When triclinic Rb2AgPS4 (No. 2) (element: S, hole: whole) is calculated with r2SCAN, with a whole hole, the first inflection of the S K edge with a whole hole is 2470.8 eV, the first peak of the S K edge with a whole hole is 2471.3 eV, the cross-section at the first peak of the S K edge with a whole hole is 0.144 Mb and the tallest peak of the S K edge with a whole hole is 2471.3 eV.